Calculated properties

RhPd3Pt4 (I4/mmm, #139) / DFT-r2SCAN / distance to the convex hull 15 meV/atom / energy of cohesion 5.08 eV/atom / electronic DOS g(E_F) 1.49 per eV per atom / γ_bare 28.08 mJ/(mol K²) / crystallographic density D_x 16.67 g/cm³ / formation energy with SOC -0.029 eV/atom
Rb2NaCoF6 (Immm, #71) / r²SCAN+U / S_vib at 50 K 30 J/(mol K) / S_vib at 100 K 97 J/(mol K) / S_vib at 200 K 213 J/(mol K) / S_vib at 298 K 298 J/(mol K) / S_vib at 600 K 461 J/(mol K) / S_vib at 1000 K 586 J/(mol K)
a-Se52Sb48 / r²SCAN+rVV10 (remark: a learned potential made the glass) / vibrational entropy at 300 K 5.50 k_B per atom / phonon zero-point energy 21.1 meV/atom
SrLaPd4Sn2 (P-6m2, #187) / DFT-r2SCAN / distance to the convex hull 26 meV/atom / energy of cohesion 4.38 eV/atom / electronic DOS g(E_F) 0.54 per eV per atom / γ_bare 10.24 mJ/(mol K²) / crystallographic density D_x 8.00 g/cm³ / formation energy with SOC -0.796 eV/atom
LaY2PuS4 (P2/m, #10) / DFT-r2SCAN / distance to the convex hull 5 meV/atom / energy of cohesion 5.70 eV/atom / electronic DOS g(E_F) 0.58 per eV per atom / γ_bare 10.96 mJ/(mol K²) / crystallographic density D_x 6.33 g/cm³ / formation energy with SOC -2.278 eV/atom
Li2ZnSnS4 (I-42m) / DFT-PBEsol / lowest ω_opt(Γ) (< 0 if imaginary) 90.21 cm^-1 / mean high-frequency relative permittivity 5.288 / directionally averaged linear coefficient of thermal expansion (CTE) at 300 K 8.659 ppm/°C / Grüneisen constant γ at 300 K 0.664 / heat capacity at constant pressure (300 K) 175.60 J/(mol K) / S(298.15 K) 219.76 J/(mol K)
Sr6Sc2Al4O15 (C2, #5) / DFT-r2SCAN / heat capacity C_v at 50 K 92 J/(mol K) / heat capacity C_v at 100 K 240 J/(mol K) / heat capacity C_v at 200 K 421 J/(mol K) / heat capacity C_v at 298 K 516 J/(mol K) / heat capacity C_v at 600 K 621 J/(mol K) / heat capacity C_v at 1000 K 653 J/(mol K)
V12AlGe3 (Pmmm, #47) / DFT-r2SCAN / distance to the convex hull 26 meV/atom / energy of cohesion 4.79 eV/atom / electronic DOS g(E_F) 1.18 per eV per atom / γ_bare 44.5 mJ/(mol K²) / crystallographic density D_x 6.59 g/cm³
ordered Ta0.5Nb2.5W2 (P4/mmm, #123) / DFT-r2SCAN / distance to the convex hull 35 meV/atom / energy of cohesion 7.22 eV/atom / electronic DOS g(E_F) 0.84 per eV per atom / γ_bare 9.85 mJ/(mol K²) / crystallographic density D_x 13.45 g/cm³ / formation energy with SOC -0.015 eV/atom
Mn2InO4 (I41/amd) / r²SCAN+U / distance to the convex hull 80 meV/atom / electronic DOS g(E_F) 0.36 per eV per atom / γ_bare 5.88 mJ/(mol K²) / crystallographic density D_x 5.62 g/cm³
CaY3Ru (P2_1/m, #11) / DFT-r2SCAN / distance to the convex hull 64 meV/atom / energy of cohesion 4.32 eV/atom / electronic DOS g(E_F) 1.01 per eV per atom / γ_bare 11.90 mJ/(mol K²) / crystallographic density D_x 4.50 g/cm³
Ba4RhAg2 (C2/m, #12) / DFT-r2SCAN / distance to the convex hull 33 meV/atom / energy of cohesion 2.98 eV/atom / electronic DOS g(E_F) 0.57 per eV per atom / γ_bare 9.38 mJ/(mol K²) / crystallographic density D_x 5.31 g/cm³
SrPd3Bi2 (C2/m, #12) / DFT-r2SCAN / distance to the convex hull 6 meV/atom / energy of cohesion 3.66 eV/atom / electronic DOS g(E_F) 0.45 per eV per atom / γ_bare 6.30 mJ/(mol K²) / crystallographic density D_x 10.01 g/cm³ / formation energy with SOC -0.510 eV/atom
FeNi6Pt5 (Immm, #71) / DFT-r2SCAN / distance to the convex hull 29 meV/atom / energy of cohesion 5.23 eV/atom / electronic DOS g(E_F) 1.06 per eV per atom / γ_bare 30.1 mJ/(mol K²) / crystallographic density D_x 14.9 g/cm³ / formation energy with SOC -0.142 eV/atom
RbSrBi (Pnma, #62) / r²SCAN, quasi-harmonic to first order, at constant pressure, with the electrons' part, if any / r2SCAN-calculated heat capacity Cp at 300 K 75.6 J/(mol K)
LiCa2SiN3 (P2_1/c, #14) / DFT-r2SCAN / S_vib at 50 K 4.9 J/(mol K) / S_vib at 100 K 24.5 J/(mol K) / S_vib at 200 K 73.5 J/(mol K) / S_vib at 298 K 117.6 J/(mol K) / S_vib at 600 K 219.1 J/(mol K) / S_vib at 1000 K 303.1 J/(mol K)